Ni₃Sn₄ (space group R3̄m) by r²SCAN => plasma frequency 6.21 eV, rms electron group velocity at EF 8.83 ×10⁵ m/s, product of resistivity and mean free path 11.4 ×10⁻¹⁶ Ω m², minimum unscreened plasma frequency 4.49 eV, highest plasma frequency ωp in any direction 6.91 eV, resistivity–mean free path product along the best axis 9.32 ×10⁻¹⁶ Ω m²
SrMgV(PO₄)₂ (space group P1̄), 600 K by r2SCAN+U => median MFP of heat-carrying phonons 9.7 nm, median speed of heat-carrying phonons 3.2 km/s, median relaxation time τ of the heat carriers 2.6 ps
cubic Xe(100) on a tetragonal BAsO₄(100) substrate by r2SCAN+rVV10 => W_sep 0.127 J/m², closest atomic contact across the interface 3.45 angstrom, interface dipole -0.232 eV
W(110)/IrO₂(100) (rutile type) by r2SCAN+rVV10 (remark: this method failed its lab check) => W_sep 4.65 J/m², work of adhesion (limited to the metal's work of cohesion) 4.65 J/m², θc 79 degrees
amorphous Si₀.₇₈Zr₀.₂₂O₁.₅N₀.₃₃ by r²SCAN (remark: a learned potential made the glass) => total dielectric constant (electronic + ionic) 6.824
NiCu₂Zn₉ (space group P1̄) by r²SCAN => absorptive part of the interband relative permittivity at 3 eV 12, absorptive part of the interband relative permittivity at 5 eV 5.5
Ca₂Pt₃InGa₄ (space group P4̄m2) by r²SCAN => Bader volume averaged over Ca sites 14.0 Å³, Bader volume averaged over Pt sites 27.3 Å³, Bader volume averaged over In sites 20.8 Å³, Bader volume averaged over Ga sites 16.3 Å³
H2TeNF5 (space group P21), at 1.5 GPa by r2SCAN+D3(BJ) => electron effective mass m* 0.88 m0